Crystal  Symmetry  Theory  Remark  E<sub>form</sub> [eV per atom]
Fe3Co3Pt2  Fmmm  r²SCAN  doubtful: it relaxed to a cell whose proportions differ from the given one's by over 8%  -0.2